Simulation summary

## Ca4Au3Al [Pmm2]
DFT (r2SCAN) results
conventional cell volume: 207.0 Å³
number of formula units Z: 1

## B2 NiSi
MACE-MPA-0 (machine-learned potential) results
conventional cell volume: 22.26 Å³
number of formula units Z: 1

## AlSH [P-6m2]
TM results
conventional cell volume: 32.50 Å³
number of formula units Z: 1

## Ag4P3 [P-1]
r²SCAN+rVV10 results
conventional cell volume (Z = 8): 1024 Å³

## β-MnO2
MACE-MPA-0 (machine-learned potential) results
conventional cell volume: 58.70 Å³
number of formula units Z: 2
volume per atom: 9.784 Å³

## LuTe [P4/nmm]
DFT (r2SCAN) results
conventional cell volume: 109.3 Å³
number of formula units Z: 2

## Sr2Sn3O8 [C2/m]
SevenNet-l3i5 (machine-learned potential) results
conventional cell volume: 403.5 Å³
number of atoms in the cell: 26
volume per atom: 15.52 Å³

## YRu3Si2 [P6/mmm]
DFT (r2SCAN) results
conventional cell volume: 95.80 Å³
number of formula units Z: 1